First-principles data

At the r2SCAN level, La<sub>2</sub>Fe (C2/m) shows a DOS at the Fermi level of 0.95 per eV per atom.